Rh<sub>8</sub>Al in I4/mmm by DFT-r2SCAN -> imaginary part of the dielectric constant due to interband transitions at 3 eV 15, imaginary part of the dielectric constant due to interband transitions at 5 eV 5.2
AgAuZn14 in Amm2 by DFT-r2SCAN -> imaginary part of the dielectric constant due to interband transitions at 3 eV 8.3, imaginary part of the dielectric constant due to interband transitions at 5 eV 2.1
Mg<sub>2</sub>NiAu in P4/mmm by DFT-r2SCAN -> imaginary part of the dielectric constant due to interband transitions at 3 eV 8.7, imaginary part of the dielectric constant due to interband transitions at 5 eV 3.2
Ni<sub>5</sub>Cu<sub>2</sub>Ga<sub>2</sub> in C2/m by DFT-r2SCAN -> imaginary part of the dielectric constant due to interband transitions at 3 eV 10, imaginary part of the dielectric constant due to interband transitions at 5 eV 8.1
ZrVCo<sub>4</sub> in F-43m by DFT-r2SCAN -> imaginary part of the dielectric constant due to interband transitions at 0.5 eV 89, imaginary part of the dielectric constant due to interband transitions at 0.75 eV 75, imaginary part of the dielectric constant due to interband transitions at 1 eV 60, imaginary part of the dielectric constant due to interband transitions at 1.25 eV 52, imaginary part of the dielectric constant due to interband transitions at 1.5 eV 33, imaginary part of the dielectric constant due to interband transitions at 2 eV 24
LaIrPdSb<sub>2</sub> in P4/nmm by DFT-r2SCAN -> imaginary part of the dielectric constant due to interband transitions at 0.5 eV 47, imaginary part of the dielectric constant due to interband transitions at 0.75 eV 23, imaginary part of the dielectric constant due to interband transitions at 1 eV 18, imaginary part of the dielectric constant due to interband transitions at 1.25 eV 15, imaginary part of the dielectric constant due to interband transitions at 1.5 eV 13, imaginary part of the dielectric constant due to interband transitions at 2 eV 11
Pr<sub>2</sub>Co<sub>6</sub>Al<sub>19</sub> in C2/m by DFT-r2SCAN -> imaginary part of the dielectric constant due to interband transitions at 0.5 eV 38, imaginary part of the dielectric constant due to interband transitions at 0.75 eV 38, imaginary part of the dielectric constant due to interband transitions at 1 eV 34, imaginary part of the dielectric constant due to interband transitions at 1.25 eV 31, imaginary part of the dielectric constant due to interband transitions at 1.5 eV 26, imaginary part of the dielectric constant due to interband transitions at 2 eV 21
Ti<sub>3</sub>Nb<sub>2</sub>Rh in Cmmm by DFT-r2SCAN -> imaginary part of the dielectric constant due to interband transitions at 3 eV 18, imaginary part of the dielectric constant due to interband transitions at 5 eV 9.9